## Im-3m Mo(110) on I4mm BaSrTi2O6(100) [perovskite (110)]
r2SCAN+rVV10 results
remark: this method failed a lab check: work of separation
interface separation energy: 1.89 J m-2

## MgBr2 (0001)/NaNO3 (0001) interface
r2SCAN+rVV10 results
interface separation energy: 0.124 J m-2
smallest cross-interface atomic separation: 3.22 Å
interface dipole Δ: 0.137 eV

## SrHCl (001)/SrS (100) interface, coincidence cell 2
r2SCAN+rVV10 results
interface separation energy: 0.254 J m-2
smallest cross-interface atomic separation: 3.16 Å
interface dipole Δ: 0.0729 eV

## HoTe (100)/TiS2 (0001) interface
r2SCAN+rVV10 results
remark: this method failed a lab check: work of separation
interface separation energy: 1.80 J m-2